{"compound": "bismuth niobium selenide (BiNb4Se8)", "space_group": "Imm2, orthorhombic", "method": "r2SCAN", "states at the Fermi level per eV per atom of its element (Bi 6s)": 0.11, "states at the Fermi level per eV per atom of its element (Bi 6p)": 0.21, "states at the Fermi level per eV per atom of its element (Nb 4d)": 0.81, "states at the Fermi level per eV per atom of its element (Se 4p)": 0.14}
{"compound": "Ti-Ru-Sn compound Ti3Ru2Sn3", "space_group": "P-62m, hexagonal", "method": "r2SCAN", "states at the Fermi level per eV per atom of its element (Ti 3d)": 0.48, "states at the Fermi level per eV per atom of its element (Ru 4d)": 0.33, "states at the Fermi level per eV per atom of its element (Sn 5s)": 0.054, "states at the Fermi level per eV per atom of its element (Sn 5p)": 0.14}
{"compound": "NpB2", "space_group": "P6/mmm", "method": "r2SCAN", "states at the Fermi level per eV per atom of its element (Np 6d)": 0.20, "states at the Fermi level per eV per atom of its element (Np 5f)": 1.19, "states at the Fermi level per eV per atom of its element (B 2p)": 0.15}
{"compound": "lanthanum rhodium silicide (LaRhSi2)", "space_group": "Pnma, orthorhombic", "method": "r2SCAN", "states at the Fermi level per eV per atom of its element (La 5d)": 0.54, "states at the Fermi level per eV per atom of its element (La 4f)": 0.079, "states at the Fermi level per eV per atom of its element (Rh 4d)": 0.51, "states at the Fermi level per eV per atom of its element (Si 3p)": 0.25}
{"compound": "Pt-Cd-Ga compound PtCd2Ga", "space_group": "P63/mmc, hexagonal", "method": "r2SCAN", "states at the Fermi level per eV per atom of its element (Pt 5d)": 0.12, "states at the Fermi level per eV per atom of its element (Cd 4d)": 0.006, "states at the Fermi level per eV per atom of its element (Ga 4s)": 0.059, "states at the Fermi level per eV per atom of its element (Ga 4p)": 0.35}
{"compound": "Pd3BBi", "space_group": "Pm-3m, cubic", "method": "r2SCAN", "states at the Fermi level per eV per atom of its element (Pd 4d)": 0.27, "states at the Fermi level per eV per atom of its element (B 2p)": 0.66, "states at the Fermi level per eV per atom of its element (Bi 6s)": 0.11, "states at the Fermi level per eV per atom of its element (Bi 6p)": 0.40}
{"compound": "lanthanum ruthenium chloride (La4RuCl5)", "space_group": "C2/m, monoclinic", "method": "r²SCAN+rVV10", "states at the Fermi level per eV per atom of its element (La 5d)": 0.39, "states at the Fermi level per eV per atom of its element (La 4f)": 0.035, "states at the Fermi level per eV per atom of its element (Ru 4d)": 0.12, "states at the Fermi level per eV per atom of its element (Cl 3p)": 0.010}
{"compound": "TiSb2 (titanium diantimonide)", "space_group": "C2/m, monoclinic", "method": "r2SCAN", "states at the Fermi level per eV per atom of its element (Ti 3d)": 1.38, "states at the Fermi level per eV per atom of its element (Sb 5s)": 0.014, "states at the Fermi level per eV per atom of its element (Sb 5p)": 0.35}